Calculated properties

Crystal & Symmetry & Functional & Result \\
\hline
Li3LaAs2 & P-3m1 & r2SCAN+rVV10 & cell volume V (Z = 1) 114.5 Å³; volume per atom 19.08 Å³ \\
Zn$_{2}$MnI$_{6}$ & P2/c, No. 13 & r2SCAN+U+rVV10 & cell volume V (Z = 2) 661.7 Å³ \\
ScCr$_{2}$Zn & P1, No. 1 & r2SCAN meta-GGA & cell volume V (Z = 20) 1297 Å³ \\
ordered SnSe$_{1.5}$Te$_{0.5}$ & R3m, No. 160 & rVV10 & cell volume V (hexagonal axes) 511.1 Å³; number of atoms in the cell 18; volume per atom 28.39 Å³ \\